When GeSi5 [P3m1] is calculated with PET-OMat-S (machine-learned potential), the unit cell volume (Z = 1) is 125.3 Å³.
We ran MACE-MPA-0 (machine-learned potential) on monoclinic BeZn3Te2S2 [C2] and found that its cell volume (16 atoms) is 365.8 Å³.
When cubic perovskite lanthanum orthoferrite is calculated with MS-PBEl, the cell volume is 58.57 Å³ and the number of atoms in the cell is 5.
We ran optB88-vdW on cubic ordered Mg0.75Zn0.25S [P-43m] and found that its unit cell volume (8 atoms) is 181.4 Å³.
We ran HSE06+D3 on orthorhombic rubidium titanyl phosphate (RbTiO(PO4)) [Pna2_1] and found that its unit cell volume is 868.5 Å³, its number of atoms in the cell is 64 and its volume per atom is 13.57 Å³.
When Fe3Ni3Zn2C2 [Fmmm] is calculated with r2SCAN+rVV10, the unit cell volume (Z = 4) is 428.2 Å³ and the volume per atom is 10.71 Å³.
When CaNi3O6 [Cmcm] is calculated with r2SCAN+rVV10, the volume of the unit cell is 449.6 Å³ and the number of atoms in the cell is 40.
When cubic Ti-Co-Cu compound TiCo2Cu [Fm-3m] is calculated with r²SCAN, the cell volume is 194.2 Å³ and the number of formula units Z is 4.
We ran PBE+SOC on cubic RbPbI3 [Pm-3m] and found that its unit cell volume (5 atoms) is 260.7 Å³.
We ran vdW-DF2 on tetragonal Cu-Zn-Al compound Cu5Zn2Al [I4/mmm] and found that its unit cell volume is 215.7 Å³, its number of formula units Z is 2 and its volume per atom is 13.48 Å³.
We ran r²SCAN on hexagonal Mn-Ni-Zn compound MnNi6Zn [P-6m2] and found that its volume of the conventional unit cell (Z = 1) is 89.44 Å³.
When orthorhombic strontium lead titanium oxide (Sr2Pb2Ti3O10) [Fmm2] is calculated with r2SCAN+rVV10, the volume of the unit cell is 871.8 Å³ and the number of formula units Z is 4.